DFT results

1. orthorhombic Mn-Ir compound Mn3Ir4 in Cmmm, #65: r2SCAN mass density 16.16 g cm⁻³, formation energy with respect to competing phases 17 meV/atom, E_coh 5.85 eV per atom, total DOS at the Fermi energy 0.59 per eV per atom
2. orthorhombic bismuth gold telluride (BiAuTe) in Pca2_1, #29: r2SCAN mass density 9.74 g cm⁻³, formation energy with respect to competing phases 56 meV/atom, E_coh 2.76 eV per atom
3. barite-type EuSO4: r2SCAN mass density 5.36 g cm⁻³, formation energy with respect to competing phases -60 meV/atom, E_coh 5.08 eV per atom [observed: density 5.409 g/cm³ (BaSO4 type, X-ray diffraction)]
4. cubic barium vanadium tungsten oxide (Ba2VWO6) in Fm-3m, #225: HSE06 mass density 7.56 g cm⁻³
5. orthorhombic cesium strontium bromide (CsSrBr3) in Pnma, #62: r2SCAN+rVV10 mass density 3.84 g cm⁻³, E_coh 3.72 eV per atom
6. skutterudite BaRu4Sb12, no spin: r2SCAN mass density 8.06 g cm⁻³, E_coh 3.79 eV per atom, total DOS at the Fermi energy 0.377 per eV per atom
7. rhombohedral CsSbF6 in R-3, #148: r2SCAN+rVV10 mass density 4.47 g cm⁻³, formation energy with respect to competing phases -98 meV/atom, E_coh 3.95 eV per atom
8. tetragonal Re-Ni-Al compound Re2NiAl2 in I4/mmm, #139: r2SCAN mass density 12.16 g cm⁻³, formation energy with respect to competing phases 13 meV/atom, E_coh 5.83 eV per atom, total DOS at the Fermi energy 0.45 per eV per atom
9. monoclinic Cu2O(SeO4) in C2/m, #12: r2SCAN mass density 4.70 g cm⁻³, formation energy with respect to competing phases 15 meV/atom, E_coh 3.76 eV per atom
10. Ba2FeO3Br in P4/nmm: r2SCAN+U mass density 5.69 g cm⁻³
11. monoclinic iron oxide (FeO) in C2/m, #12: r2SCAN+U mass density 5.78 g cm⁻³, formation energy with respect to competing phases 107 meV/atom [observed: FeO (Fm-3m): density 5900 kg/m³, or 5.9 g/cm³ (293 K)]
12. K2BrClF2 in Cm: r2SCAN+rVV10 mass density 2.28 g cm⁻³, formation energy with respect to competing phases 69 meV/atom, E_coh 3.04 eV per atom